DFT results

Within r2SCAN, SrNi2Ge2O7 (space group Cmcm) is found to have a magnetic moment of 0.00 μB per formula unit.

Ti3W (space group P21/m) was studied in r2SCAN, where its magnetic moment equals 0.00 μB per formula unit.

Within r²SCAN+rVV10, Ba3PdO4 (space group I4/mmm) is found to have a magnetic moment of 0.00 μB per formula unit.

AmCl<sub>2</sub> (space group P2<sub>1</sub>/c) was studied in HSE06 (remark: another spin order may be lower), where its magnetic moment equals 7.00 μB per formula unit.

K2CuSb (space group Cmcm) was studied in r2SCAN, where its magnetic moment equals 0.00 μB per formula unit.

Within r²SCAN+rVV10, Ba<sub>6</sub>PdTe<sub>3</sub> (space group P-3m1) is found to have a magnetic moment of 0.00 μB per formula unit.

FRuSe (space group P3m1) was studied in PBEsol (remark: doubtful: the run may have ended in a false, metastable or unconverged electronic or spin state), where its magnetic moment equals 0.00 μB per formula unit.

Within r2SCAN, ThSi4O10 (space group P4/ncc) is found to have a magnetic moment of 0.00 μB per formula unit.

Within revPBE+D3, cerium vanadate (space group I4<sub>1</sub>/amd) is found to have a magnetic moment of 1.00 μB per formula unit.

O<sub>6</sub>PbSn<sub>2</sub> (space group P4<sub>2</sub>/mnm) was studied in r2SCAN, where its magnetic moment equals 0.00 μB per formula unit.

Within r2SCAN, Dy<sub>2</sub>MgSi<sub>2</sub> (space group P4/mbm) (remark: 4f moments left out) is found to have a magnetic moment of 0.00 μB per formula unit.

Al4SbSiTe3 (space group P3m1) was studied in r²SCAN+D4, where its magnetic moment equals 0.00 μB per formula unit.

rhenium tetrafluoride (space group Cmce) was studied in r2SCAN, where its magnetic moment equals 0.00 μB per formula unit.

B<sub>3</sub>CaO<sub>7</sub>Sc (space group Cmm2) was studied in r2SCAN, where its magnetic moment equals 0.00 μB per formula unit.

Within r²SCAN+U, Ca<sub>2</sub>O<sub>7</sub>U<sub>2</sub> (space group P-1) is found to have a magnetic moment of 2.00 μB per formula unit.

Within r²SCAN+SOC, molybdenum dioxide (space group Pa-3) (remark: another spin order may be lower) is found to have a magnetic moment of 2.00 μB per formula unit.

Within r²SCAN+rVV10, MgNi2Bi4 (space group Cmcm) is found to have a magnetic moment of 0.00 μB per formula unit.

orthorhombic perovskite strontium plutonate was studied in r²SCAN+U, where its magnetic moment equals 4.0 μB per formula unit.

Within r2SCAN, I<sub>4</sub>MnNa<sub>2</sub> (space group I-42m) is found to have a magnetic moment of 5.00 μB per formula unit.

As<sub>2</sub>GdY (space group R-3m) was studied in r²SCAN+rVV10, where its magnetic moment equals 7.0 μB per formula unit.

Within r²SCAN+rVV10, HfLa<sub>2</sub>S<sub>4</sub>Se (space group Pmc2<sub>1</sub>) is found to have a magnetic moment of 0.00 μB per formula unit.

Within r²SCAN+D3(BJ)-ATM, copper(II) tetracyanoborate (space group C2/m) is found to have a magnetic moment of 1.00 μB per formula unit.

Li2InAlS4 (space group I-4) was studied in r²SCAN+rVV10, where its magnetic moment equals 0.00 μB per formula unit.

Mg2ZnReN4 (space group Pmn21) was studied in r2SCAN, where its magnetic moment equals 0.00 μB per formula unit.

Cs<sub>2</sub>MnTe<sub>2</sub> (space group Ibam) was studied in r²SCAN+rVV10, where its magnetic moment equals 0.00 μB per formula unit.

Within HSE06, Ni<sub>13</sub>Pd<sub>2</sub> (space group P-1) is found to have a magnetic moment of 11.81 μB per formula unit.

Within r2SCAN, Si<sub>2</sub>ThV<sub>2</sub>Y (space group P4mm) is found to have a magnetic moment of 0.00 μB per formula unit.

YMnB4 (space group Pbam) was studied in r2SCAN, where its magnetic moment equals 0.00 μB per formula unit.

Within r²SCAN+rVV10, RaGe2Te3Se2 (space group Fd-3m) is found to have a magnetic moment of 0.00 μB per formula unit.

Within r2SCAN, K3Ca(PO4)2 (space group C2/m) (remark: the magnetic order is undecided) is found to have a magnetic moment of 1.00 μB per formula unit.

Within LDA, GeO<sub>4</sub>V (space group I-4) is found to have a magnetic moment of 1.00 μB per formula unit.

Within r²SCAN+rVV10, Mg2Ag5Sn (space group P4/mmm) is found to have a magnetic moment of 0.00 μB per formula unit.